DFT results

Task: estimate the r2SCAN meta-GGA result for LaRhGe3 (space group I4mm).
Answer: unit-cell volume 198.3 Å³, number of atoms in the cell 10 and volume per atom 19.83 Å³

Q: What does DFT (PBEsol) give for B2 MgAg (space group Pm-3m)?
A: The unit-cell volume is 35.43 Å³ and the number of atoms in the cell is 2.

Task: estimate the r2SCAN meta-GGA result for YSc$_5$In$_2$ (space group Pbam, orthorhombic).
Answer: unit-cell volume 386.7 Å³, number of formula units Z 2 and volume per atom 24.17 Å³

Task: estimate the DFT (PBEsol) result for SnSi$_2$Ge$_3$ (space group P3m1, trigonal).
Answer: unit-cell volume (Z = 1) 141.9 Å³

Task: estimate the Stillinger-Weber (force field) result for HgZnS$_2$ (space group P3m1, trigonal).
Answer: unit-cell volume 178.6 Å³ and number of atoms in the cell 8

Task: estimate the optB86b-vdW result for Rb3TaO8 (space group I-42m).
Answer: unit-cell volume (24 atoms) 398.3 Å³

Q: What does HSE06 hybrid DFT give for palmierite-type Sr$_3$(PO$_4$)$_2$?
A: The unit-cell volume (hexagonal axes) is 501.9 Å³ and the number of atoms in the cell is 39.

Task: estimate the PBEsol0 result for Ga3AlNP3 (space group Pmm2).
Answer: unit-cell volume 139.4 Å³ and number of atoms in the cell 8